Calculated properties

| compound | space group | case | functional | remark | result |
|---|---|---|---|---|---|
| Cu2TcBr6 | R-3 | - | r²SCAN+rVV10 shifted to the HSE06 gap | - | ordinary-ray index of refraction at a wavelength of 589 nm 2.90; n (E ∥ c, λ = 589 nm) 2.67 |
| La3Ni4Si4 | Immm | - | r2SCAN meta-GGA | - | modulus of rigidity (G) 42 GPa; modulus of elasticity in tension 113 GPa |
| CaLa2NbO6 | R-3 | - | r2SCAN meta-GGA | - | La atomic magnetic moment μ(La) 0.04 μB; Nb atomic magnetic moment μ(Nb) 0.38 μB |
| TaAsTe | Immm | - | HSE06 hybrid DFT | - | calculated band-gap energy (incl. SOC) 0.00 eV |
| YCu11Si | C2/m | - | r2SCAN meta-GGA | - | Y 4d PDOS at EF (states/eV/Y atom) 0.81; Cu 3d PDOS at EF (states/eV/Cu atom) 0.098; Si 3p PDOS at EF (states/eV/Si atom) 0.38 |
| HgIn (10-14) [R-3m]/Ca3WO6 (001) [P21/c] interface | - | - | r²SCAN+rVV10 with HSE06 band edges | this method failed a lab check: a barrier's change between two metals on one substrate | φBn 0.89 eV; φBp 3.73 eV |
| Ge2MoF8 | P-1 | - | HSE06 hybrid DFT | - | calculated lowest direct bandgap 2.30 eV |
| CaIr2Ga2 | I4/mmm | - | r2SCAN meta-GGA | - | ε2^inter(0.5 eV) 14; ε2^inter(0.75 eV) 14; ε2^inter(1 eV) 31; ε2^inter(1.25 eV) 49; ε2^inter(1.5 eV) 28; ε2^inter(2 eV) 16 |
| CaZn4O5 | I4/mmm | - | rigid-ion Morse (force field) | - | min. optical phonon freq. at Γ (imag. as negative) 76.41 cm^-1 |
| As2TeSe2 | C2/m | - | HSE06+SOC | - | undoped thermopower at 600 K with ∇T along the direction of best electrical conduction -684 μV K⁻¹; undoped thermopower at 900 K with ∇T along the direction of best electrical conduction -485 μV K⁻¹; Seebeck coefficient S of the undoped material at 600 K along the axis of second-highest conductivity -364 μV K⁻¹; Seebeck coefficient S of the undoped material at 900 K along the axis of second-highest conductivity -298 μV K⁻¹; Seebeck coefficient α without doping (third most conductive axis, T = 600 K) 575 μV K⁻¹; Seebeck coefficient α without doping (third most conductive axis, T = 900 K) 215 μV K⁻¹ |
| EuHBr | P4/nmm | at 300 K | r2SCAN meta-GGA | - | phonon frequency below which 50% of the heat is carried for a grain size of 100 nm 72 cm^-1; phonon frequency below which 90% of the heat is carried for a grain size of 100 nm 109 cm^-1 |
| RbAsF6 (rubidium hexafluoroarsenate(V)) | R-3 | n-type conduction | HSE06+SOC | - | absolute Seebeck coefficient S(T = 600 K) at doping level N = 1e+18 cm⁻³ -556 μV K⁻¹; absolute Seebeck coefficient S(T = 600 K) at doping level N = 1e+19 cm⁻³ -359 μV K⁻¹; absolute Seebeck coefficient S(T = 600 K) at doping level N = 1e+20 cm⁻³ -174 μV K⁻¹; absolute Seebeck coefficient S(T = 600 K) at doping level N = 1e+21 cm⁻³ -49 μV K⁻¹ |
| Co2OF3 | C2/m | - | r²SCAN+U | - | onset of opposite-spin states below the top of the valence band 0.28 eV; opposite-spin conduction band edge above the CBM 0.55 eV |
| Cs5AuO2Se | P4/mmm | - | DFT-LDA | doubtful | direction-averaged hole mass mh (harmonic mean) 1.541 m_e |
| beta-barium aluminum pentafluoride | - | H_{i} defect | r²SCAN with HSE06 band edges | - | (1+/1-) CTL above the VBM 6.51 eV; (1+/1-) CTL below the CBM 3.16 eV |
| Zr2Ta2Rh | I4/mmm | - | r2SCAN meta-GGA | - | Zr 4d PDOS at EF (states/eV/Zr atom) 0.84; Ta 5d PDOS at EF (states/eV/Ta atom) 0.99; Rh 4d PDOS at EF (states/eV/Rh atom) 0.45 |
| InAl3N3Sb | Pm | - | DFT (PBEsol) | without LO-TO splitting | highest-frequency Γ mode without LO–TO splitting 746 cm^-1 |
| K3RuCl6 | P21/c | - | r²SCAN+rVV10 | - | magnetisation μ0M 0.043 T |
| CsRbSb2O4 | C2 | - | r²SCAN+SOC | - | bandgap (r2SCAN, SOC included) 2.71 eV |
| CaScSe2(110) surface | P4/mmm | film thickness 14.0 Å | MACE-MPA-0 (machine-learned potential) | - | surface energy σ 0.3 J/m² |
| KNaZnIn2O5 | P3m1 | - | HSE06 hybrid DFT | - | calculated energy gap 3.0 eV |
| Pb2V5O12 | P2/c | - | r²SCAN+U | - | distance to the convex hull 1 meV per atom; density 5.66 g cm⁻³; ΔEf with SOC -2.240 eV per atom |
| Hf3Mn2Rh | P4/mmm | - | r2SCAN meta-GGA | - | Fermi-level density of states g(EF) in the presence of SOC 0.65 per eV per atom; cohesive energy with SOC 5.31 eV per atom |
| ZnGa4Al | C2/c | - | r2SCAN meta-GGA | - | spectral reflectance R(λ) at 450 nm 88 %; spectral reflectance R(λ) at 550 nm 88 %; spectral reflectance R(λ) at 633 nm 87 %; spectral reflectance R(λ) at 650 nm 87 % |